When AuAg<sub>4</sub>Pd<sub>3</sub> in Immm, #71 is calculated with r2SCAN, the mass per unit volume is 12 g/cc. We ran r2SCAN on β1-Ni<sub>3</sub>Si and found that its rms group velocity of electrons at the Fermi energy is 1.67 10⁵ m/s, its plasma frequency for light polarized along a is 1.97 eV, its Drude plasma frequency for E ∥ b is 1.97 eV and its plasma energy along the c direction is 1.97 eV. We ran r2SCAN on AgRu<sub>2</sub>P<sub>4</sub>O<sub>14</sub> in P-1, #2 (at 300 kelvin) and found that its frequency ω at which the normalized cumulative κ<sub>L</sub> reaches 90% is 291 cm^-1. We ran r2SCAN on Al<sub>5</sub>Mn<sub>2</sub>Y in I4/mmm, #139 and found that its maximum integrated spin magnetization within an atomic sphere is 3.24 μB. When a (101)-oriented surface of In<sub>4</sub>AuPd in P4/mmm, #123 (11.1 Å thick film) is calculated with PBEsol, the electronic DOS in a window of about ±0.2 eV centered on the Fermi energy is 0.461 states/eV per atom. We ran r²SCAN+rVV10 on Y6GaSe4 in Cmcm and found that its magnetic moment is 0.12 Bohr magnetons per atom. When W<sub>3</sub>Si<sub>2</sub> in P4/mbm, #127 is calculated with PBEsol, the bulk modulus B<sub>0</sub> is 267 GPa. We ran r2SCAN on Y<sub>4</sub>SbS<sub>2</sub> in Cmcm, #63 and found that its free-carrier plasma energy without interband screening is 2.20 eV, its lowest principal unscreened plasma frequency is 1.85 eV, its position of the lowest plasmon resonance is 15.09 eV, its negative of the ratio of the real to the imaginary part of the permittivity at 633 nm is 0.10, its absorptance averaged over the solar spectrum in the opaque limit is 51 % and its fraction of daylight transmitted by a 10-nm-thick film is 44 %. When Zn<sub>4</sub>Cu<sub>5</sub>Sr<sub>2</sub> in Fmmm, #69 is calculated with r2SCAN, the Zn NQCC (absolute value) is 12.8 MHz and the frequency of the uppermost Zn NQR line is 3.68 MHz. We ran r²SCAN+rVV10 on cubic TaIr<sub>3</sub>(100) grown on tetragonal BaSrTi<sub>2</sub>O<sub>6</sub>(110) [perovskite (100)] (remark: this method failed a lab check: work of separation) and found that its ideal work of separation is 3.71 J m⁻². When WSiC<sub>2</sub> in Pmn2<sub>1</sub>, #31 is calculated with MACE-MPA-0 (machine-learned potential), the lowest q = 0 optical phonon frequency ν<sub>opt</sub> (minus sign if imaginary) is 94.30 cm^-1. We ran r2SCAN on MnLiKS<sub>2</sub> in I-4m2, #119 and found that its main component V<sub>zz</sub> of the EFG tensor at S is 3.29 ×10²¹ V/m², its η<sub>Q</sub>(S) is 0.51, its S NQCC (absolute value) is 5.52 MHz and its frequency of the uppermost S NQR line is 2.88 MHz. We ran r²SCAN+rVV10 on hexagonal CuAlO<sub>2</sub>(10-10) grown on cubic PbSe(111) and found that its ideal work of separation is 0.31 J m⁻², its shortest distance across the interface is 2.85 Å and its interface dipole barrier is 0.10 eV. When In<sub>2</sub>Au<sub>2</sub>RhMg<sub>5</sub> in P4/mbm, #127 is calculated with r2SCAN, the mean interband ε″ (800–2500 nm) is 55. We ran r2SCAN on ZnSiF<sub>6</sub> in R-3, #148 (at 300 kelvin) and found that its phonon frequency below which 50% of the heat is carried for a grain size of 100 nm is 74 cm^-1 and its phonon frequency below which 90% of the heat is carried for a grain size of 100 nm is 230 cm^-1. When BiInHf<sub>6</sub> in Pm-3, #200 is calculated with r2SCAN, the magnetic moment is 0.12 Bohr magnetons per atom. We ran r²SCAN+U on SnVO<sub>5</sub>P in P-1, #2 (at 300 kelvin) and found that its phonon frequency below which 50% of the heat is carried for a grain size of 100 nm is 89 cm^-1 and its phonon frequency below which 90% of the heat is carried for a grain size of 100 nm is 409 cm^-1. When In<sub>3</sub>Pt<sub>4</sub>Mg in I4/mmm, #139 is calculated with r2SCAN, the width of the hyperbolic frequency range is 0.00 eV and the mean interband ε″ (800–2500 nm) is 17. When Sn<sub>5</sub>SbTe<sub>4</sub> in I4/mmm, #139 is calculated with r²SCAN, from the optical spectrum, the free-carrier plasma energy is 3.12 eV. We ran r²SCAN and r²SCAN+rVV10 on AuCsO in I4/mmm, #139 and found that its ε<sub>s</sub> is 6.9. When V<sub>12</sub>Si<sub>3</sub>P in Pmmm, #47 is calculated with r2SCAN, the main component V<sub>zz</sub> of the EFG tensor at P is -0.31 ×10²¹ V/m² and the η<sub>Q</sub>(P) is 0.38. When PdGe2 in Pnnm is calculated with PBEsol, the lowest q = 0 optical phonon frequency ν<sub>opt</sub> (minus sign if imaginary) is 53.72 cm^-1. When CrLiP<sub>2</sub>S<sub>7</sub> in C2, #5 is calculated with HSE06, the calculated minimum direct band gap is 3.04 eV. We ran RPBE on Lu<sub>5</sub>Si<sub>3</sub> in P6<sub>3</sub>/mcm, #193 and found that its enthalpy of formation is -0.67 eV/atom.